DFT results

Crystal  Symmetry  Method  Result
PtPbS₂Se₂  Imm2  PET-OMat-S (machine-learned potential)  unit-cell volume 636.1 Å³; number of atoms in the cell 24
Zn₃MgS₄  P3m1  r2SCAN  unit cell volume 162.7 Å³; number of formula units Z 1
NaLaSbI  P4/mmm  PET-OMat-S (machine-learned potential)  conventional cell volume (4 atoms) 140.8 Å³; volume per atom 35.21 Å³
Gd3Pt  Pnma  r2SCAN  cell volume (16 atoms) 463.0 Å³
Cu₂NiCo₅  P2/m  EAM (force field)  unit cell volume 90.15 Å³; number of atoms in the cell 8
PdHgLiF₆  P4₂nm  r2SCAN  unit cell volume 238.5 Å³; number of formula units Z 2
Sn₂YZn  P4/mmm  r2SCAN  unit-cell volume 92.88 Å³; number of atoms in the cell 4
SnNi₂Zr₂  Cmmm  OFR2  cell volume V (Z = 2) 172.6 Å³; volume per atom 17.26 Å³
YSc3GaN5  R3m  PET-OMat-S (machine-learned potential)  volume of the unit cell (hexagonal axes, 30 atoms) 354.1 Å³; volume per atom 11.80 Å³
CeRbTeSe  R3m  r2SCAN+rVV10  unit cell volume (hexagonal axes) 433.9 Å³; number of atoms in the cell 12
RbI₂  I4/mmm  B1WC  cell volume V (12 atoms) 597.4 Å³; volume per atom 49.78 Å³
La4Sb2O9  P1  r2SCANh  unit cell volume 300.6 Å³; number of formula units Z 1; volume per atom 20.04 Å³
V5RuGe2  P-4m2  BEEF-vdW  unit cell volume 107.6 Å³; number of atoms in the cell 8
SbSiI7  P-3  r2SCAN+rVV10  unit-cell volume 772.2 Å³; number of formula units Z 2; volume per atom 42.90 Å³
HgZn3Se3Te  P3m1  PBEsol  unit cell volume 202.3 Å³; number of atoms in the cell 8
CdSe  Fm-3m  r2SCAN  unit cell volume (8 atoms) 183.8 Å³; volume per atom 22.97 Å³
Co₄La₂Mg₁₇  I4̄2m  PBE  volume of the unit cell 957.7 Å³; number of atoms in the cell 46; volume per atom 20.82 Å³
Ba2SrCaS4  Cmmm  GAM  volume of the conventional unit cell 485.5 Å³; number of formula units Z 2
Bi₄Ca₃Sr  Pm3̄m  r2SCAN  volume of the unit cell 287.9 Å³; number of formula units Z 1
Cd₂Pb₄Se₅Te  P3̄m1  r2SCAN+SOC  conventional cell volume 335.8 Å³; number of formula units Z 1; volume per atom 27.98 Å³
Al₂GaN₂Sb  Cm  PET-MAD-S 1.6 (machine-learned potential)  unit cell volume 176.0 Å³; number of formula units Z 2; volume per atom 14.67 Å³
Ga₃Rb  I4̄m2  r2SCAN  unit-cell volume (24 atoms) 592.8 Å³; volume per atom 24.70 Å³
GaSeCl  P2₁/m  BEEF-vdW  unit cell volume 182.1 Å³; number of formula units Z 2
wurtz-kesterite FeAg₂SiS₄  -  r2SCAN  unit cell volume (16 atoms) 333.3 Å³